MnSe<sub>3</sub>Ti (C2/m) was studied in r²SCAN, where its conventional cell volume equals 446.8 Å³ and its number of atoms in the cell equals 20. Within r²SCAN+rVV10, K2GaNbS4 (I-42m) is found to have a unit cell volume of 413.1 Å³ and a number of formula units Z of 2. Within PET-OMat-S (machine-learned potential), CaCdSn (P-62m) is found to have a cell volume V (Z = 3) of 245.4 Å³. Within LDA, Pt4BP (P4/mmm) is found to have a volume of the unit cell of 83.32 Å³ and a number of atoms in the cell of 6.